{"formula": "elpasolite Cs2KLuF6", "xc": "HSE", "magnetic moment [μB per formula unit]": 0.00}
{"formula": "Y2Te3S2", "sg": "Cmcm", "xc": "r²SCAN", "magnetic moment [μB per formula unit]": 0.00}
{"formula": "rhombohedral Pb9Te10", "sg": "No. 166", "xc": "r²SCAN", "magnetic moment [μB per formula unit]": 0.00}
{"formula": "monoclinic Pb3TiO6", "sg": "No. 9", "xc": "r2SCAN+rVV10", "magnetic moment [μB per formula unit]": 0.00}
{"formula": "CdMn4Se4Te", "sg": "Cm", "xc": "r²SCAN", "remark": "not the ground state", "magnetic moment [μB per formula unit]": 20.0}
{"formula": "CoMnO3", "sg": "R-3", "xc": "r2SCAN+U", "magnetic moment [μB per formula unit]": 0.00}
{"formula": "Ba2InNbO6", "sg": "Fm-3m", "xc": "r2SCAN+rVV10", "magnetic moment [μB per formula unit]": 0.00}
{"formula": "tetragonal LiCaBi", "sg": "No. 129", "xc": "r2SCAN+rVV10", "magnetic moment [μB per formula unit]": 0.00}
{"formula": "GaAl3P4", "sg": "P63mc", "xc": "r2SCANh", "magnetic moment [μB per formula unit]": 0.00}
{"formula": "tetragonal PbS2 (lead(IV) sulfide)", "sg": "No. 140", "xc": "r²SCAN", "magnetic moment [μB per formula unit]": 0.00}
{"formula": "orthorhombic BaLaMnSe3", "sg": "No. 63", "xc": "r2SCAN+rVV10", "magnetic moment [μB per formula unit]": 4.05}
{"formula": "hexagonal MoO3 (molybdenum trioxide)", "sg": "No. 182", "xc": "r²SCAN", "magnetic moment [μB per formula unit]": 0.00}